First-principles data

Calculations on Ni12Al3Si [P4/mmm, No. 123] with DFT-r2SCAN yield a formation energy relative to the convex hull of 2 meV atom⁻¹, an E_coh of 4.88 eV/atom, a density of states at the Fermi level of 0.60 per eV per atom, an unrenormalised electronic heat capacity coefficient of 22.7 mJ/(mol K²) and a ρ_calc of 7.80 g/cc.

With DFT-r2SCAN, we obtain for La3Mg2Ni4 [C2/m, No. 12] a formation energy relative to the convex hull of 52 meV atom⁻¹, an E_coh of 3.95 eV/atom, a density of states at the Fermi level of 0.53 per eV per atom, an unrenormalised electronic heat capacity coefficient of 11.34 mJ/(mol K²) and a ρ_calc of 6.08 g/cc.

With DFT-r2SCAN, we obtain for WTeS [F-43m, No. 216] a formation energy relative to the convex hull of 78 meV atom⁻¹, an E_coh of 4.83 eV/atom, a density of states at the Fermi level of 0.68 per eV per atom, an unrenormalised electronic heat capacity coefficient of 4.77 mJ/(mol K²), a ρ_calc of 8.38 g/cc and a formation energy E_f calculated with spin–orbit coupling (SOC) of -0.431 eV/atom.

Calculations on Ni2AgAl3 [P3m1, No. 156] with PBEsol+DMFT yield a Sommerfeld coefficient γ of 7.794 mJ/(mol K²).

With PBEsol+DMFT, we obtain for Ti2Co3Ir3 [R-3m, No. 166] ((1,1) superlattice) a Sommerfeld coefficient γ of 25.536 mJ/(mol K²).

Calculations on KCrO3Cl [P21/c] with DFT-r2SCAN yield an entropy of lattice vibrations at 50 K of 30.6 J/(mol K), an entropy of lattice vibrations at 100 K of 73.2 J/(mol K), an entropy of lattice vibrations at 200 K of 136.2 J/(mol K), an entropy of lattice vibrations at 298 K of 180.0 J/(mol K), an entropy of lattice vibrations at 600 K of 270.0 J/(mol K) and an entropy of lattice vibrations at 1000 K of 342.0 J/(mol K).

With DFT-r2SCAN, we obtain for TaWCr4 [F-43m] a formation energy relative to the convex hull of 207 meV atom⁻¹, an E_coh of 4.81 eV/atom, a density of states at the Fermi level of 1.28 per eV per atom, an unrenormalised electronic heat capacity coefficient of 18.12 mJ/(mol K²), a ρ_calc of 11.94 g/cc and a formation energy E_f calculated with spin–orbit coupling (SOC) of 0.167 eV/atom.

Calculations on BaPtF [R-3m, No. 166] with DFT-r2SCAN yield a constant-volume heat capacity (Cv, 50 K) of 30.0 J/(mol K), a constant-volume heat capacity (Cv, 100 K) of 54.0 J/(mol K), a constant-volume heat capacity (Cv, 200 K) of 68.4 J/(mol K), a constant-volume heat capacity (Cv, 298 K) of 71.7 J/(mol K), a constant-volume heat capacity (Cv, 600 K) of 74.1 J/(mol K) and a constant-volume heat capacity (Cv, 1000 K) of 74.4 J/(mol K).

Calculations on InGa2PAs2 [Cm, No. 8] with PET-OMAD-S (machine-learned potential) yield a lowest q = 0 optical phonon frequency ν_opt (minus sign if imaginary) of 57.11 cm⁻¹, a directionally averaged linear coefficient of thermal expansion (CTE) at 300 K of 5.319 ppm/°C, a Grüneisen γ(300 K) of 0.624, a heat capacity C_p at 300 K of 139.02 J/(mol K) and an entropy at 298.15 K of 204.24 J/(mol K).

Calculations on Y3RuO6 [R-3, No. 148] with DFT-r2SCAN yield a constant-volume heat capacity (Cv, 50 K) of 23 J/(mol K), a constant-volume heat capacity (Cv, 100 K) of 78 J/(mol K), a constant-volume heat capacity (Cv, 200 K) of 159 J/(mol K), a constant-volume heat capacity (Cv, 298 K) of 198 J/(mol K), a constant-volume heat capacity (Cv, 600 K) of 234 J/(mol K) and a constant-volume heat capacity (Cv, 1000 K) of 244 J/(mol K).

With r²SCAN+rVV10, we obtain for Cs2CrU2S6 [C2/m, No. 12] a formation energy relative to the convex hull of 56 meV atom⁻¹, an E_coh of 4.82 eV/atom, a density of states at the Fermi level of 0.27 per eV per atom, an unrenormalised electronic heat capacity coefficient of 7.0 mJ/(mol K²) and a ρ_calc of 5.03 g/cc.

Calculations on VFe5Si4 [P4/mmm, No. 123] with DFT-r2SCAN yield a formation energy relative to the convex hull of 79 meV atom⁻¹, an E_coh of 4.90 eV/atom, a density of states at the Fermi level of 0.33 per eV per atom, an unrenormalised electronic heat capacity coefficient of 7.7 mJ/(mol K²) and a ρ_calc of 7.02 g/cc.

Calculations on Ca3Pt3Ga8 [Immm, No. 71] with DFT-r2SCAN yield a formation energy relative to the convex hull of 58 meV atom⁻¹, an E_coh of 4.01 eV/atom, a density of states at the Fermi level of 0.31 per eV per atom, an unrenormalised electronic heat capacity coefficient of 10.1 mJ/(mol K²), a ρ_calc of 8.02 g/cc and a formation energy E_f calculated with spin–orbit coupling (SOC) of -0.706 eV/atom.

With DFT-r2SCAN, we obtain for AgMgCr4Se8 [F-43m, No. 216] a constant-volume heat capacity (Cv, 50 K) of 98 J/(mol K), a constant-volume heat capacity (Cv, 100 K) of 217 J/(mol K), a constant-volume heat capacity (Cv, 200 K) of 304 J/(mol K), a constant-volume heat capacity (Cv, 298 K) of 328 J/(mol K), a constant-volume heat capacity (Cv, 600 K) of 343 J/(mol K) and a constant-volume heat capacity (Cv, 1000 K) of 347 J/(mol K).

Calculations on PdPt5Te12 [C2/m, No. 12] with r²SCAN+rVV10 yield a formation energy relative to the convex hull of 16 meV atom⁻¹, an E_coh of 4.02 eV/atom, a density of states at the Fermi level of 0.37 per eV per atom, an unrenormalised electronic heat capacity coefficient of 15.8 mJ/(mol K²), a ρ_calc of 9.22 g/cc and a formation energy E_f calculated with spin–orbit coupling (SOC) of -0.378 eV/atom.

Calculations on CaCu2Al2 [P4/nmm, No. 129] with DFT-r2SCAN yield a formation energy relative to the convex hull of 58 meV atom⁻¹, an E_coh of 3.69 eV/atom, a density of states at the Fermi level of 0.45 per eV per atom, an unrenormalised electronic heat capacity coefficient of 5.25 mJ/(mol K²) and a ρ_calc of 4.13 g/cc.